According to r2SCAN meta-GGA, ZnNb₅ (Cmmm) has a lowest optical-branch frequency at the BZ center (negative for an imaginary mode) of 101.9 cm⁻¹.